Within r2SCAN+U, AlTi15O32 in I-4m2 is found to have a density of 3.82 g/cm³ and an energy above competing phases of 31 meV/atom.
Within r2SCAN+rVV10, amorphous AsSbSeS (atomic ratio As:Sb:Se:S = 49:16:13:22) (remark: a learned potential made the glass) is found to have a density of 4.485 g/cm³, a Young's modulus of 21.357 GPa, a mean coordination of 2.710, a mean bond length of 2.492 Å and a formation energy of -0.012 eV/atom.
amorphous GeAsTe (atomic ratio Ge:As:Te = 15:34:51) was studied in a learned potential, where its density equals 5.180 g/cm³, its number density equals 30.752 atoms/nm³ and its mean coordination equals 2.716.
ZrTiBi in I4/mmm was studied in r2SCAN, where its density equals 8.76 g/cm³.
Within r2SCAN+rVV10, monoclinic AlNOF4 in #4 is found to have a density of 2.85 g/cm³, an energy above competing phases of -18 meV/atom and a cohesive energy of 4.60 eV/atom.
Within r2SCAN, tetragonal Sr5Cu2O8 in #139 is found to have a density of 5.43 g/cm³, an energy above competing phases of 36 meV/atom and a cohesive energy of 4.90 eV/atom.
amorphous La15.2Hf14.8Al7O63 was studied in r2SCAN+rVV10 (remark: a learned potential made the glass), where its density equals 6.995 g/cm³, its Young's modulus equals 110.390 GPa, its mean coordination of the cations equals 6.155, its mean bond length equals 2.240 Å and its formation energy equals -3.670 eV/atom.
Hf3Ti3BeGe2 in P-62m was studied in r2SCAN, where its density equals 8.93 g/cm³, its energy above competing phases equals -2 meV/atom, its cohesive energy equals 5.51 eV/atom and its states at Fermi level equals 0.81 per eV per atom.
Within r2SCAN+rVV10, amorphous InGeTeSe (atomic ratio In:Ge:Te:Se = 11:44:19:26) (remark: a learned potential made the glass) is found to have a density of 5.37 g/cm³.
tetragonal NdMg12 in #139 was studied in r2SCAN, where its density equals 2.33 g/cm³, its energy above competing phases equals -2 meV/atom and its states at Fermi level equals 0.36 per eV per atom.
Within r2SCAN, orthorhombic CeY11Co35GaB24 in #38 is found to have a density of 7.46 g/cm³, a cohesive energy of 5.47 eV/atom and a states at Fermi level of 0.20 per eV per atom.
rhombohedral SrHfAs2 in #166 was studied in r2SCAN, where its density equals 7.01 g/cm³, its energy above competing phases equals -107 meV/atom, its cohesive energy equals 4.80 eV/atom and its states at Fermi level equals 0.10 per eV per atom.
Within r2SCAN, BaZnSb2 in I4/mmm is found to have a density of 6.10 g/cm³, an energy above competing phases of 11 meV/atom, a cohesive energy of 2.89 eV/atom and a states at Fermi level of 0.129 per eV per atom. When it is measured, the density is 6.12 g/cm³ (SrZnBi2 type, single crystal, X-ray density, X-ray diffraction).
Within HSE06, CuMgP2O7 in C2/c is found to have a density of 3.660 g/cm³, a mean distance to the nearest neighbour of 1.604 Å, a lattice constant a of 9.571 Å, a lattice constant b of 8.208 Å, a lattice constant c of 6.660 Å and a β of the conventional cell of 114.8 °.
Within r2SCAN, stannite silver zinc tin sulfide is found to have a density of 4.78 g/cm³, an energy above competing phases of 20 meV/atom and a cohesive energy of 3.27 eV/atom. Experiment gives Ag2ZnSnS4 (pirquitasite, I-4) a density of 4.822 g/cm³ (X-ray density, natural mineral).
orthorhombic LuTi2N2 in #71 was studied in r2SCAN, where its density equals 7.57 g/cm³, its energy above competing phases equals 59 meV/atom, its cohesive energy equals 6.30 eV/atom and its states at Fermi level equals 0.49 per eV per atom.